DFT results

r2SCAN run on tetragonal BaY4Zn5 (space group P4/mmm, no. 123) finished: states at the Fermi level = 0.83 per eV per atom
r2SCAN+rVV10 run on ZnGaAlTeSe3 (space group P1) finished: isochoric specific heat at 298 K = 0.309 J/(g K)
r2SCAN run on orthorhombic Ga2AlN3 (100) surface (space group Imm2, no. 44) finished: surface energy = 2.20 J/m2
r2SCAN+SOC run on TiVS2 (space group Pmma) finished: orbital moments (spins along b, V) = -0.022 μB
r2SCAN run on Ti6ON2 (space group P42/mnm), (113) surface finished: surface energy = 2.27 J/m2
r2SCAN+rVV10 run on triclinic Rb2HgBe2Br6 (space group P-1, no. 2) finished: formation energy = -1.33 eV/atom
r2SCAN run on tetragonal V3WFe2 (space group P4/mmm, no. 123) finished: states at Fermi level with spin-orbit coupling = 0.71 per eV per atom, cohesive energy with spin-orbit coupling = 5.16 eV/atom
DD-RSH-CAM with spin-orbit coupling run on CuAu-type In0.5Ga0.5As finished: calculated excess of the least direct gap over the band gap by DD-RSH-CAM = 0.00 eV
r2SCAN+SOC run on orthorhombic Cu2GeS3 (space group Imm2, no. 44) (remark: The undoped crystal's own electrons and holes change the coefficient by 10 μV/K or more up to 10²⁰ per cm³ at 300 K, up to 10²⁰ at 600 K and up to 10²¹ at 900 K, and the second set's often at heavier doping and lower temperature too. Those values, of which some even have their sign reversed, hang on the overlap, and on giving electrons and holes the same relaxation time. r2SCAN can close a real gap. HSE06 gives these bands a gap of 0.65 eV) finished: undoped Seebeck coefficient (a, 300 K) = 23 μV/K, undoped Seebeck coefficient (a, 600 K) = -32 μV/K, undoped Seebeck coefficient (a, 900 K) = -60 μV/K, undoped Seebeck coefficient (b, 300 K) = -149 μV/K, undoped Seebeck coefficient (b, 600 K) = -150 μV/K, undoped Seebeck coefficient (b, 900 K) = -118 μV/K
r2SCAN run on crystalline Hf3AlC4 on amorphous ZrO2 with 4.5 O/nm² between them (remark: a learned potential made the glass; this method failed its lab check) finished: effective work function = 3.487 eV
r2SCAN run on MoRe3 (space group Fm-3m) finished: density = 18.11 g/cm³, energy above competing phases = 185 meV/atom, cohesive energy = 6.91 eV/atom, states at Fermi level = 0.90 per eV per atom
r2SCAN with HSE06 band edges run on YWN3 (space group C2/c), O on N's site, site 8f at 0.13 0.24 0.15 (remark: further charges may be stable) finished: unpaired electrons (charge +1) = 0.00, unpaired electrons (charge 0) = 1
PET-OMat-S (machine-learned potential) run on YAgAl4Ge2 (space group R-3m), Pb substituting for Ag, 1 in 4 finished: substitution energy = 2.16 eV
r2SCAN+rVV10 run on 1T-ZrSe2, at 300 K finished: lattice thermal conductivity (a) = 11 W/(m K), lattice thermal conductivity (b) = 11 W/(m K), lattice thermal conductivity (c) = 2.2 W/(m K)
r2SCAN run on tetragonal TiCrAl6 (100) surface (space group P4/mmm, no. 123), top layer CrAl3, then TiAl3 finished: work function = 4.59 eV
r2SCAN+rVV10 run on cubic GaP(110)/α-SrTa2O6(001) interface, fit 2 finished: work of separation = 0.583 J/m², shortest distance across = 1.99 Å, interface dipole = 1.12 eV
HSE06 run on Na3TlAs2 (space group Ibam) finished: calculated band gap = 1.58 eV
SevenNet-0 (machine-learned potential) run on monoclinic LiPbCl3 (space group Pm, no. 6) finished: lowest optical phonon at the zone centre (negative if imaginary) = 51.53 cm⁻¹
r2SCAN run on cubic Fe3Rh (331) surface (space group Fm-3m, no. 225) finished: work function = 4.38 eV
r2SCAN run on SrAgGe2O6 (space group C2/c) finished: electron mass (at 9° from the normal to the bc plane) = 7.8 m_e, electron mass (at 9° from c) = 12 m_e, electron mass (along b) = 17 m_e
r2SCAN+rVV10 shifted to the HSE06 gap run on Li2Pb3USe6 (space group C2/m) finished: refractive index at long wavelengths = 2.87, electronic permittivity = 8.24, refractive index at 589 nm = 3.10, birefringence at long wavelengths = 0.161, birefringence at 589 nm = 0.154, onset of direct absorption at 1 per μm = 1.97 eV
r2SCAN+U run on BiCuIrO6 (space group Pc) finished: electrons per atom (filled shells, Ir 5d) = 6.2, band centre from the valence band top (filled shells, Ir 5d) = -4.30 eV, electrons per atom (filled shells, O 2p) = 4.9, band centre from the valence band top (filled shells, O 2p) = -3.50 eV
r2SCAN with hybrid band edges run on a-Ca0.6Si0.4O1.4 on 4H-SiC (remark: a learned potential made the glass; this method failed a lab check: barrier for electrons) finished: electron barrier = 0.87 eV
r2SCAN+rVV10 run on tetragonal Ba4In2Se2S5 (space group P4/mbm, no. 127) finished: rms displacement at 298 K (S, c) = 0.109 Å, rms displacement at 298 K (S, perpendicular to c) = 0.113 Å